DFT results

Task: estimate the HSE06's form result for cubic magnesium oxide (MgO) [Fm-3m, #225].
Answer: share of exact exchange that meets Koopmans' condition 47.5 %